crystal  space group  functional  result
AuInSe2  C2  r2SCAN+rVV10  main component Vzz of the EFG tensor at In 10.6 ×10²¹ V/m²; In quadrupolar asymmetry parameter ηQ 0.46; magnitude of the In quadrupole coupling constant 198 MHz; max. NQR freq. (In) 32.4 MHz; main component Vzz of the EFG tensor at Se -15.4 ×10²¹ V/m²; Se quadrupolar asymmetry parameter ηQ 0.27
RbNaNpF6  P-31c  r2SCAN+U  main component Vzz of the EFG tensor at Rb -0.90 ×10²¹ V/m²; Rb quadrupolar asymmetry parameter ηQ 0.00; magnitude of the Rb quadrupole coupling constant 2.91 MHz; max. NQR freq. (Rb) 1.45 MHz; main component Vzz of the EFG tensor at Na 0.23 ×10²¹ V/m²; Na quadrupolar asymmetry parameter ηQ 0.00
MgRh2ZnGa2  P-3m1  DFT-r2SCAN  main component Vzz of the EFG tensor at Mg -0.24 ×10²¹ V/m²; Mg quadrupolar asymmetry parameter ηQ 0.00; magnitude of the Mg quadrupole coupling constant 1.17 MHz; max. NQR freq. (Mg) 0.352 MHz; main component Vzz of the EFG tensor at Rh 1.42 ×10²¹ V/m²; Rh quadrupolar asymmetry parameter ηQ 0.00
PdAu8Al6  R-3  DFT-r2SCAN  main component Vzz of the EFG tensor at Pd -2.23 ×10²¹ V/m²; Pd quadrupolar asymmetry parameter ηQ 0.00; magnitude of the Pd quadrupole coupling constant 35.6 MHz; max. NQR freq. (Pd) 10.7 MHz; main component Vzz of the EFG tensor at Al 1.15 ×10²¹ V/m²; Al quadrupolar asymmetry parameter ηQ 0.19
KNH2SeO3  P21/c  r2SCAN+rVV10  main component Vzz of the EFG tensor at K 2.02 ×10²¹ V/m²; K quadrupolar asymmetry parameter ηQ 0.74; magnitude of the K quadrupole coupling constant 2.95 MHz; max. NQR freq. (K) 1.60 MHz; main component Vzz of the EFG tensor at N -8.22 ×10²¹ V/m²; N quadrupolar asymmetry parameter ηQ 0.73
KAgGeF6  P312  DFT-r2SCAN  main component Vzz of the EFG tensor at Ge 0.36 ×10²¹ V/m²; Ge quadrupolar asymmetry parameter ηQ 0.00; magnitude of the Ge quadrupole coupling constant 1.70 MHz; max. NQR freq. (Ge) 0.283 MHz; main component Vzz of the EFG tensor at F 12.9 ×10²¹ V/m²; F quadrupolar asymmetry parameter ηQ 0.29
Sr3CuSb2O9  C2/m  r2SCAN+U  main component Vzz of the EFG tensor at Cu 24.0 ×10²¹ V/m²; Cu quadrupolar asymmetry parameter ηQ 0.10; magnitude of the Cu quadrupole coupling constant 128 MHz; max. NQR freq. (Cu) 64.0 MHz; main component Vzz of the EFG tensor at Sb 5.32 ×10²¹ V/m²; Sb quadrupolar asymmetry parameter ηQ 0.62
Zr2FeRu5B2  P4/mbm  DFT-r2SCAN  main component Vzz of the EFG tensor at B 0.13 ×10²¹ V/m²; B quadrupolar asymmetry parameter ηQ 0.01; magnitude of the B quadrupole coupling constant 0.128 MHz; max. NQR freq. (B) 0.064 MHz
FeNi2Pt6  P42/mnm  DFT-r2SCAN  main component Vzz of the EFG tensor at Fe -1.99 ×10²¹ V/m²; Fe quadrupolar asymmetry parameter ηQ 0.44; main component Vzz of the EFG tensor at Ni 3.71 ×10²¹ V/m²; Ni quadrupolar asymmetry parameter ηQ 0.41; magnitude of the Ni quadrupole coupling constant 14.5 MHz; max. NQR freq. (Ni) 7.47 MHz
C10H23NO4  P-1  r2SCAN+rVV10  main component Vzz of the EFG tensor at N -0.41 ×10²¹ V/m²; N quadrupolar asymmetry parameter ηQ 0.30; magnitude of the N quadrupole coupling constant 0.200 MHz; max. NQR freq. (N) 0.165 MHz
Ag2SiAs2  I-42d  DFT-r2SCAN  main component Vzz of the EFG tensor at Ag 13.2 ×10²¹ V/m²; Ag quadrupolar asymmetry parameter ηQ 0.09; main component Vzz of the EFG tensor at Si 1.66 ×10²¹ V/m²; Si quadrupolar asymmetry parameter ηQ 0.00; main component Vzz of the EFG tensor at As -8.40 ×10²¹ V/m²; As quadrupolar asymmetry parameter ηQ 0.89
Y3Mg3Ag2  P-62m  DFT-r2SCAN  main component Vzz of the EFG tensor at Ag 5.89 ×10²¹ V/m²; Ag quadrupolar asymmetry parameter ηQ 0.00
Hf2Ti4Sn3C3  C2/c  DFT-r2SCAN  main component Vzz of the EFG tensor at Hf 8.31 ×10²¹ V/m²; Hf quadrupolar asymmetry parameter ηQ 0.16; magnitude of the Hf quadrupole coupling constant 678 MHz; max. NQR freq. (Hf) 145 MHz
H2SO4  P21/c  r2SCAN+rVV10  main component Vzz of the EFG tensor at S -5.23 ×10²¹ V/m²; S quadrupolar asymmetry parameter ηQ 0.86; magnitude of the S quadrupole coupling constant 8.77 MHz; max. NQR freq. (S) 4.89 MHz
Y3CuSi3  C2/m  DFT-r2SCAN  main component Vzz of the EFG tensor at Cu 1.39 ×10²¹ V/m²; Cu quadrupolar asymmetry parameter ηQ 0.12; magnitude of the Cu quadrupole coupling constant 7.41 MHz; max. NQR freq. (Cu) 3.71 MHz
LaMnCuSi2  I-4m2  DFT-r2SCAN  main component Vzz of the EFG tensor at La 2.77 ×10²¹ V/m²; La quadrupolar asymmetry parameter ηQ 0.00; magnitude of the La quadrupole coupling constant 13.8 MHz; max. NQR freq. (La) 2.96 MHz; main component Vzz of the EFG tensor at Mn -2.14 ×10²¹ V/m²; Mn quadrupolar asymmetry parameter ηQ 0.00
La3AsTe6  Cmc21  r2SCAN+rVV10  main component Vzz of the EFG tensor at As 3.65 ×10²¹ V/m²; As quadrupolar asymmetry parameter ηQ 0.66; magnitude of the As quadrupole coupling constant 27.4 MHz; max. NQR freq. (As) 14.7 MHz
La7TcBr12  R-3  r2SCAN+rVV10  main component Vzz of the EFG tensor at Tc 2.02 ×10²¹ V/m²; Tc quadrupolar asymmetry parameter ηQ 0.11; magnitude of the Tc quadrupole coupling constant 6.30 MHz; max. NQR freq. (Tc) 1.05 MHz
Mg2ZrRh  P4mm  DFT-r2SCAN  main component Vzz of the EFG tensor at Zr 1.94 ×10²¹ V/m²; Zr quadrupolar asymmetry parameter ηQ 0.00; magnitude of the Zr quadrupole coupling constant 8.26 MHz; max. NQR freq. (Zr) 2.48 MHz; main component Vzz of the EFG tensor at Rh -5.18 ×10²¹ V/m²; Rh quadrupolar asymmetry parameter ηQ 0.00
Ni2MnSnO6  R3  r2SCAN+U  main component Vzz of the EFG tensor at Mn 0.36 ×10²¹ V/m²; Mn quadrupolar asymmetry parameter ηQ 0.00; magnitude of the Mn quadrupole coupling constant 2.89 MHz; max. NQR freq. (Mn) 0.868 MHz; main component Vzz of the EFG tensor at Sn 2.35 ×10²¹ V/m²; Sn quadrupolar asymmetry parameter ηQ 0.00
Zr7As2P2  Imm2  DFT-r2SCAN  main component Vzz of the EFG tensor at P 2.59 ×10²¹ V/m²; P quadrupolar asymmetry parameter ηQ 0.86
Ba2Ag(PO4)2  C2/m  DFT-r2SCAN  main component Vzz of the EFG tensor at P -1.91 ×10²¹ V/m²; P quadrupolar asymmetry parameter ηQ 0.93
TiPdIn  P63/mmc  DFT-r2SCAN  main component Vzz of the EFG tensor at Ti -4.51 ×10²¹ V/m²; Ti quadrupolar asymmetry parameter ηQ 0.01; magnitude of the Ti quadrupole coupling constant 27.0 MHz; max. NQR freq. (Ti) 5.78 MHz; main component Vzz of the EFG tensor at Pd 6.27 ×10²¹ V/m²; Pd quadrupolar asymmetry parameter ηQ 0.01
Y5TeS4  C2/m  DFT-r2SCAN  main component Vzz of the EFG tensor at Te 4.96 ×10²¹ V/m²; Te quadrupolar asymmetry parameter ηQ 0.37